Calculations on a Cd0.3125Mg0.6875S0.1875Se0.8125/Hg0.4375Zn0.5625Se0.8125Te0.1875 heterostructure, pseudomorphic on InP(001) with HSE06 with spin–orbit coupling yield a conduction band discontinuity ΔEc (positive if higher in Hg0.4375Zn0.5625Se0.8125Te0.1875) of -0.934 eV, a valence band discontinuity ΔEv (positive if higher in Cd0.3125Mg0.6875S0.1875Se0.8125) of -1.010 eV, a calculated bandgap of Cd0.3125Mg0.6875S0.1875Se0.8125 of 2.789 eV and a calculated bandgap of Hg0.4375Zn0.5625Se0.8125Te0.1875 of 0.844 eV. With HSE06 with spin–orbit coupling, we obtain for an Al0.875Ga0.125N/Al0.75Ga0.25N heterostructure, pseudomorphic on AlN(10−10) a conduction band discontinuity ΔEc (positive if higher in Al0.75Ga0.25N) of -0.186 eV, a calculated bandgap of Al0.875Ga0.125N of 5.297 eV and a calculated bandgap of Al0.75Ga0.25N of 4.989 eV. Calculations on In0.125Ga0.875Sb/In0.5Al0.5As0.3125Sb0.6875 on In0.375Al0.625Sb(001) with HSE06 with spin–orbit coupling yield a conduction band discontinuity ΔEc (positive if higher in In0.5Al0.5As0.3125Sb0.6875) of 0.282 eV, a valence band discontinuity ΔEv (positive if higher in In0.125Ga0.875Sb) of 0.364 eV, a calculated bandgap of In0.125Ga0.875Sb of 0.118 eV and a calculated bandgap of In0.5Al0.5As0.3125Sb0.6875 of 0.764 eV. With a dielectric-dependent hybrid with spin–orbit coupling, we obtain for a PbHfO3/CaZrO3 heterostructure, pseudomorphic on PbHfO3(001) (remark: this method failed a lab check: barrier for electrons) a conduction band discontinuity ΔEc (positive if higher in CaZrO3) of 1.367 eV. Calculations on an In0.5Al0.4375Ga0.0625As0.875Sb0.125/In0.5Al0.4375Ga0.0625As0.5Sb0.5 heterostructure, pseudomorphic on In0.875Al0.125As(001) with HSE06 with spin–orbit coupling yield a conduction band discontinuity ΔEc (positive if higher in In0.5Al0.4375Ga0.0625As0.5Sb0.5) of 0.306 eV, a valence band discontinuity ΔEv (positive if higher in In0.5Al0.4375Ga0.0625As0.875Sb0.125) of -0.238 eV, a calculated bandgap of In0.5Al0.4375Ga0.0625As0.875Sb0.125 of 0.914 eV and a calculated bandgap of In0.5Al0.4375Ga0.0625As0.5Sb0.5 of 0.983 eV. Calculations on KTaO3/AgTa0.75Nb0.25O3 on AgTa0.75Nb0.25O3(001) with a dielectric-dependent hybrid with spin–orbit coupling (remark: this method failed a lab check: barrier for electrons) yield a conduction band discontinuity ΔEc (positive if higher in AgTa0.75Nb0.25O3) of -0.176 eV. Calculations on β-In0.25Ga1.75O3/β-Al0.5In0.25Ga1.25O3 on β-In0.25Ga1.75O3(010) with a dielectric-dependent hybrid with spin–orbit coupling yield a conduction band discontinuity ΔEc (positive if higher in β-Al0.5In0.25Ga1.25O3) of 0.427 eV, a calculated bandgap of β-In0.25Ga1.75O3 of 4.747 eV and a calculated bandgap of β-Al0.5In0.25Ga1.25O3 of 5.067 eV. Calculations on an In0.375Al0.625As0.625P0.375/Al0.8125Ga0.1875As heterostructure, pseudomorphic on Al0.8125Ga0.1875As(110) with HSE06 with spin–orbit coupling yield a conduction band discontinuity ΔEc (positive if higher in Al0.8125Ga0.1875As) of 0.102 eV, a valence band discontinuity ΔEv (positive if higher in In0.375Al0.625As0.625P0.375) of 0.088 eV, a calculated bandgap of In0.375Al0.625As0.625P0.375 of 1.792 eV and a calculated bandgap of Al0.8125Ga0.1875As of 1.982 eV. With HSE06 with spin–orbit coupling, we obtain for an In0.3125Ga0.6875P/AlAs0.125P0.875 heterostructure, pseudomorphic on GaP(110) a conduction band discontinuity ΔEc (positive if higher in AlAs0.125P0.875) of -0.264 eV, a valence band discontinuity ΔEv (positive if higher in In0.3125Ga0.6875P) of 0.645 eV, a calculated bandgap of In0.3125Ga0.6875P of 1.669 eV and a calculated bandgap of AlAs0.125P0.875 of 2.050 eV. Calculations on ZnTe/ZnS0.25Te0.75 on ZnS0.25Te0.75(001) with HSE06 with spin–orbit coupling yield a conduction band discontinuity ΔEc (positive if higher in ZnS0.25Te0.75) of -0.476 eV, a valence band discontinuity ΔEv (positive if higher in ZnTe) of 0.274 eV, a calculated bandgap of ZnTe of 2.02 eV and a calculated bandgap of ZnS0.25Te0.75 of 1.82 eV. With HSE06 with spin–orbit coupling, we obtain for a Si0.90625Sn0.09375/Si0.875Ge0.125 heterostructure, pseudomorphic on Si0.75Ge0.25(001) a conduction band discontinuity ΔEc (positive if higher in Si0.875Ge0.125) of -0.030 eV, a valence band discontinuity ΔEv (positive if higher in Si0.90625Sn0.09375) of 0.209 eV, a calculated bandgap of Si0.90625Sn0.09375 of 0.818 eV and a calculated bandgap of Si0.875Ge0.125 of 0.997 eV. Calculations on a Si0.125Ge0.875/Si0.8125Ge0.1875 heterostructure, pseudomorphic on Si0.375Ge0.625(001) with HSE06 with spin–orbit coupling yield a conduction band discontinuity ΔEc (positive if higher in Si0.8125Ge0.1875) of -0.572 eV, a valence band discontinuity ΔEv (positive if higher in Si0.125Ge0.875) of 0.504 eV, a calculated bandgap of Si0.125Ge0.875 of 0.834 eV and a calculated bandgap of Si0.8125Ge0.1875 of 0.766 eV.